We ran r2SCAN with HSE06 band edges on the InAlAs2(001)–Ni2Si interface (remark: this method failed a lab check: a barrier's change between two contacts on one III–V crystal; this method failed a lab check: a barrier's change between two nitrides or other such compounds on Si or Ge) and found that its electron barrier is 0.63 eV and its hole barrier is 0.73 eV.
When Au(110) on a CuBr(110) substrate is calculated with r2SCAN+rVV10 with HSE06 band edges (remark: this method failed a lab check: a barrier's change between two metals on one substrate), the electron barrier is 1.29 eV and the hole barrier is 0.892 eV.
When Rh(110) on a HoAuSn(110) substrate is calculated with r2SCAN+rVV10 with HSE06 band edges (remark: this method failed a lab check: a barrier's change between two metals on one substrate; 4f levels left out), the electron barrier is 0.16 eV and the hole barrier is -0.12 eV.
We ran r2SCAN with HSE06 band edges on the CdZnTe2(001)–NiGe interface (remark: this method failed a lab check: a barrier's change between two contacts on one III–V crystal; this method failed a lab check: a barrier's change between two nitrides or other such compounds on Si or Ge) and found that its electron barrier is 0.72 eV and its hole barrier is 0.75 eV.